DFT results

Crystal & Space group & System & Functional & Remark & Result \\
\hline
InLiCs$_2$I$_4$ & P2/m & - & PET-OMat-S+D3(BJ) (machine-learned potential) & - & frequency of the lowest Γ-point optical mode (negative values denote imaginary frequencies) -92.59 cm^-1 \\
MnWV$_4$ & P2/m & - & r2SCAN meta-GGA & - & highest spin moment in any atom-centred sphere 2.48 μB \\
Ni$_2$ZrBaSb$_2$ & R3m & - & DFT (PBEsol) & - & E$_{form}$ -0.69 eV atom⁻¹ \\
Ta$_3$As & I$\bar{4}$ & - & r2SCAN meta-GGA & - & EFG V$_{zz}$ (As) 6.04 ×10²¹ V/m²; (V$_{xx}$ − V$_{yy}$)/V$_{zz}$ at the As site 0.36; size of the As NMR quadrupolar coupling C$_Q$ 45.5 MHz; highest nuclear quadrupole resonance frequency of arsenic 23.2 MHz \\
C$_{24}$H$_{16}$N$_8$O$_{12}$ & P$\bar{1}$ & - & r2SCAN+rVV10 & - & N 2p orbital occupancy per atom 2.6; occupied N 2p band center relative to the valence band maximum -5.91 eV \\
Zn$_2$Hg$_3$Te$_5$ & I$\bar{4}$m2 & -2.4% [001] uniaxial strain & BEEF-vdW & - & strain energy E$_s$ 1.490 meV/atom; uniaxial stress (tension positive) -0.550 GPa \\
Au$_2$Ba$_5$O$_8$ & I4/mmm & - & r2SCAN meta-GGA & - & B/G 2.60; longitudinal sound velocity v$_L$ 4.21 km/s; transverse speed of sound 2.12 km/s; average sound velocity 2.38 km/s; θ$_D$ 273 K; minimum lattice contribution to the thermal conductivity 0.70 W/mK \\
GaInZnTeSe$_3$ & P1 & hole carriers & HSE06 + spin-orbit coupling & - & maximum S²σ/τ at 300 K 7.3 ×10¹⁰ W/(m K² s); maximum S²σ/τ at 600 K 22 ×10¹⁰ W/(m K² s); maximum S²σ/τ at 900 K 36 ×10¹⁰ W/(m K² s) \\
Heusler SnZrCo$_2$ & - & - & r2SCAN meta-GGA & - & Co 3d partial density of states at the Fermi level per eV per Co atom 0.14; Zr 4d partial density of states at the Fermi level per eV per Zr atom 0.29; Sn 5s partial density of states at the Fermi level per eV per Sn atom 0.006; Sn 5p partial density of states at the Fermi level per eV per Sn atom 0.10 \\
YC$_2$ contact to AlGaAs$_2$ (110) & - & - & r2SCAN with HSE06 band edges & this method failed its lab check & electron injection barrier 0.56 eV; hole injection barrier 1.18 eV \\
Rh$_3$Mn$_2$Mg & P4/mmm & - & DFT-LDA & - & density of states within about 0.2 eV of the Fermi energy 0.873 states/eV per atom; spin polarization near E$_F$ 72.02 %; largest atomic spin magnetic moment 3.161 μB \\
BeFe$_3$Ti$_3$Si$_2$ & P$\bar{6}$2m & double counting: fixed, bands: pbesol, kelvin: 600 & PBEsol+DMFT at 600 K with a fixed double counting, paramagnetic & - & calculated paramagnetic-phase band gap from dynamical mean-field theory 0.0 eV; mass enhancement m*/m from DFT+DMFT 1.62; DMFT Sommerfeld coefficient per mole of formula units 15.2 mJ/(mol K²); largest dynamically screened local magnetic moment along a single axis in the paramagnetic phase (DMFT) 0.37 μB; max. local √⟨m_z²⟩ (DMFT) 1.80 μB \\
TiAgF$_6$ & C2/m & - & r2SCAN+rVV10 & - & mean Bader charge on silver atoms 1.38 e; mean Bader charge on titanium atoms 2.55 e; mean Bader charge on fluorine atoms -0.65 e \\
NaAcNbN3 & C2/c & - & r2SCAN meta-GGA & - & mean Na Bader volume 7.6 Å³; mean Ac Bader volume 23.0 Å³; mean Nb Bader volume 11.1 Å³; mean N Bader volume 16.3 Å³ \\
La3In5O12 & Ia-3d & - & HSE06 hybrid DFT & - & calculated bandgap 3.71 eV \\
C7H7N2NdO8 & P-1 & - & r2SCAN+rVV10 & - & bulk elastic modulus 31 GPa \\